Fe2Ni9Pd (P4/mmm)
functional: r²SCAN
plasma frequency: 5.82 eV
rms Fermi velocity: 4.61 ×10⁵ m/s
resistivity times mean free path: 9.42 ×10⁻¹⁶ Ω m²
lowest plasma frequency: 5.69 eV
highest plasma frequency: 5.88 eV
resistivity times mean free path along best axis: 8.68 ×10⁻¹⁶ Ω m²